* half-Heusler HfCoSb in F-43m, at 600 K: DFT-r2SCAN phonon frequency below which 50% of the heat is carried 84 1/cm, phonon frequency below which 90% of the heat is carried 166 1/cm
* BaPdTeO6 in P312, F on O's site: DFT-HSE06 charge-state transition level (0/+) referenced to the VBM 1.58 eV, charge-state transition level (0/+) under the CBM 1.74 eV, charge-state transition level (−/0) referenced to the VBM 2.83 eV, charge-state transition level (−/0) under the CBM 0.48 eV
* Bi<sub>14</sub>PdBr<sub>16</sub> in P-1: r²SCAN+rVV10 ΔH<sub>f</sub> -0.56 eV per atom
* Tl2TiO3 in Pnma: DFT-r2SCAN effective mass of electrons 0.43 mₑ
* orthorhombic AgInS<sub>2</sub>: r²SCAN + SOC (remark: The undoped crystal's own electrons and holes change the coefficient by 10 μV/K or more up to 10¹⁸ per cm³ at 900 K, and the second set's often at heavier doping and lower temperature too. Those values hang on the gap, and on giving electrons and holes the same relaxation time. r2SCAN usually makes a gap too narrow. HSE06 gives these bands a gap of 1.61 eV) intrinsic electrical conductivity in the a direction divided by the relaxation time at 600 K 0.00049 ×10¹⁸ per Ω m s, intrinsic electrical conductivity in the a direction divided by the relaxation time at 900 K 0.020 ×10¹⁸ per Ω m s, intrinsic electrical conductivity in the b direction divided by the relaxation time at 600 K 0.00044 ×10¹⁸ per Ω m s, intrinsic electrical conductivity in the b direction divided by the relaxation time at 900 K 0.019 ×10¹⁸ per Ω m s, intrinsic c-axis conductivity per unit relaxation time (σ<sub>c</sub>/τ) at T = 600 K 0.00051 ×10¹⁸ per Ω m s, intrinsic c-axis conductivity per unit relaxation time (σ<sub>c</sub>/τ) at T = 900 K 0.022 ×10¹⁸ per Ω m s
* La<sub>2</sub>ZnCrO<sub>6</sub>(11-20) in R-3, film thickness 5.5 Å: DFT-r2SCAN net spin moment 0.20 μ_B/atom
* thortveitite-type Lu<sub>2</sub>Si<sub>2</sub>O<sub>7</sub>, Cd at the Lu position, substitution level 1/6: DFT-r2SCAN lattice parameter a 6.742 Å, lattice constant b 8.899 Å, unit cell dimension c 4.745 Å, average distance from the impurity site to the 6 nearest atoms 2.323 Å, per-atom volume change ΔV/V<sub>0</sub> 0.850 %
* HgRu<sub>2</sub>O<sub>6</sub> in P-31m: DFT-r2SCAN separation of the two highest valence bands in the VBM spin channel 0.20 eV